Compound  Symmetry  Functional  Conventional cell volume (hexagonal axes, Z = 3) [Å³]  Volume per atom [Å³]
YPd4Cu2Si  R-3m  HSE  367.4  15.31